DFT results

Pb2AlTaO6 (P4/mmm) by MACE-MPA-0 (machine-learned potential) -> unit cell volume (Z = 1) 127.1 Å³
HgZn3SeTe3 (R3m) by PET-MAD-S 1.6 (machine-learned potential) -> unit cell volume (hexagonal axes) 687.8 Å³, number of formula units Z 3